| Crystal | Space group | Method | Largest lasting moment of a d shell in the paramagnet [μB] | Largest instantaneous moment of a d shell [μB] | Mass enhancement of the quasiparticles |
|---|---|---|---|---|---|
| AgLaNiZn | #160 | PBEsol+DMFT | 0.065 | 0.956 | 1.133 |